{"compound": "C₂₀H₃₉N₅O₇", "space_group": "P1, no. 1", "method": "r2SCAN+rVV10 shifted to the HSE06 gap", "direct absorption onset at α = 1 μm⁻¹ [eV]": 5.96, "calculated onset–gap separation (E_onset − E_gap) [eV]": 0.04, "direct absorption onset at α = 10 μm⁻¹ [eV]": 6.16, "direct optical absorption coefficient α at λ = 589 nm [per μm]": 0.00, "limiting efficiency of a 0.5-micrometre-thick solar cell based on the direct absorption spectrum [%]": 0.0}
{"compound": "Cu₃Ag", "space_group": "C2/m, no. 12", "method": "r²SCAN", "free-carrier plasma frequency [eV]": 7.81, "square root of the mean-square Fermi velocity [×10⁵ m/s]": 10.3, "ρ·λ [×10⁻¹⁶ Ω m²]": 8.64, "smallest principal plasma frequency [eV]": 7.56, "maximum plasma energy ħω_p [eV]": 8.11, "best-axis ρλ [×10⁻¹⁶ Ω m²]": 8.27}
{"compound": "Sr3MgPdO6", "space_group": "R-3c", "method": "r²SCAN", "energy above the hull (EAH) [meV/atom]": 0.0, "atomisation energy per atom [eV atom⁻¹]": 5.02, "density ρ [g/cm^3]": 5.51}
{"compound": "Li3Bi2(BO3)3", "space_group": "P21/c", "method": "r2SCANh", "volume [A^3/atom]": 10.8}